Calculated properties

compound  symmetry  functional  peak directionally averaged thermoelectric power factor for holes, predicted by a model fit to full matrix elements [μW/(cm K²)]
BeGeAs2  I-42d  a model fitted to full electron-phonon transport (PBEsol, on bands fitted to HSE06's, with spin-orbit coupling)  33